DFT results

[r²SCAN] Pt5AlGe (space group P4/mmm): conventional cell volume = 108.8 Å³, number of formula units Z = 1
[SCAN+rVV10] V3Te2 (space group I4/mmm): cell volume V = 189.9 Å³, number of formula units Z = 2
[r²SCAN] FrKNaAuTe2 (space group P3m1): unit cell volume (6 atoms) = 218.9 Å³
[HSE06] BaAuZn2 (space group R-3m): unit cell volume (hexagonal axes) = 309.8 Å³, number of atoms in the cell = 12, volume per atom = 25.82 Å³